crystal & space group & theory & result \\
\hline
zinc-blende CdSe & F-43m & r2SCAN+rVV10 & unit cell volume 228.7 Å³; number of atoms in the cell 8; volume per atom 28.59 Å³ \\
Er2CoO4 & Cmce & PBE+U & unit cell volume 345.2 Å³; number of atoms in the cell 28; volume per atom 12.33 Å³ \\
cubic ordered Ta$_{0.5}$Nb$_{0.5}$Mo & F$\bar{4}$3m & SevenNet-l3i5 (machine-learned potential) & unit cell volume (16 atoms) 270.2 Å³ \\
post-perovskite magnesium metagermanate & Cmcm & r2SCAN meta-GGA & unit cell volume (20 atoms) 181.8 Å³; volume per atom 9.091 Å³ \\
triclinic In$_{20}$La$_{12}$O$_{47}$S & P1 & HSE06 hybrid DFT & volume of the conventional unit cell (80 atoms) 1203 Å³ \\
monoclinic Y$_{4}$Ba$_{4}$K$_{8}$Se$_{11}$SI$_{3}$Br & Pm & r2SCAN meta-GGA & cell volume (32 atoms) 1081 Å³ \\
monoclinic B$_{6}$As$_{5}$Sb & Cm & r2SCAN meta-GGA & unit cell volume (24 atoms) 346.4 Å³ \\
rhombohedral TiGe$_{2}$N$_{4}$ & R3m & DFT (PBE) & unit cell volume (hexagonal axes, 42 atoms) 446.7 Å³ \\
cubic BiAuSrBa & F$\bar{4}$3m & DFT (PBEsol) & volume of the unit cell (Z = 4) 518.1 Å³ \\
CdHgZn4O6 & P3m1 & MS0 & cell volume V (12 atoms) 162.5 Å³ \\
monoclinic AlLiS$_{2}$O$_{8}$ & C2/m & r2SCAN meta-GGA & unit-cell volume 258.6 Å³; number of formula units Z 2; volume per atom 10.77 Å³ \\
trigonal Ga$_{3}$AlN$_{2}$P$_{2}$ & P3m1 & r2SCAN-L & cell volume 125.7 Å³; number of formula units Z 1 \\
BeZnSeTe & R3m & r2SCAN meta-GGA & conventional cell volume (hexagonal axes) 272.1 Å³; number of formula units Z 3 \\
orthorhombic PdK$_{2}$Se$_{2}$ & Immm & HSE06 hybrid DFT & cell volume (Z = 2) 273.5 Å³ \\
tetragonal In$_{2}$Ni$_{9}$Ti & P4/mmm & r2SCAN meta-GGA & cell volume 146.4 Å³; number of atoms in the cell 12 \\
Cu2HgSiSeTe3 & Cm & MACE-MPA-0 (machine-learned potential) & volume of the unit cell 442.5 Å³; number of formula units Z 2; volume per atom 27.66 Å³ \\